Simulation summary

[r2SCAN] LuThSe2 (R-3m): conventional cell volume (hexagonal axes, 12 atoms) = 290.8 Å³, volume per atom = 24.23 Å³
[PBEsol] rock-salt RbH (Fm-3m): conventional cell volume (8 atoms) = 208.2 Å³